| compound | space group | theory | bulk modulus B0 [GPa] |
|---|---|---|---|
| cubic BiPdTi6 | Pm-3 | DFT-r2SCAN | 118 |
| monoclinic CuO4Tm2 | P21/c | r2SCAN+U | 170 |
| LiCaAlF6 | P-31c | r2SCAN+D3 | 77 |
| C14H10CdN6S2 | P-1 | r2SCAN+rVV10 | 16 |
| tetragonal AgAl4Pd3Sr2 | P-4m2 | DFT-r2SCAN | 81 |
| tetragonal CoNiSc2 | P4/mmm | DFT-r2SCAN | 107 |
| rhombohedral F6MnNi | R-3 | vdW-DF2 | 41 |
| CuZn2(AsO4)2 | P-1 | DFT-r2SCAN | 86 |
| orthorhombic Al2Te2Y5 | Cmce | DFT-r2SCAN | 63 |
| Mg2Pt3In2 | R-3m | DFT-r2SCAN | 120 |
| triclinic TaWZr8 | P-1 | DFT-PBEsol | 104 |
| MgWB4 | P6/mmm | DFT-r2SCAN | 222 |
| tetragonal Au8Ti | I4/mmm | EAM (force field) | 156 |
| MgNb3O8 | Cm | DFT-r2SCAN | 143 |
| ScY2AlGaN5 | Cm | PET-OMat-S (machine-learned potential) | 123 |
| metanatrolite (Na2Al2Si3O10) | C2 | DFT-r2SCAN | 44 |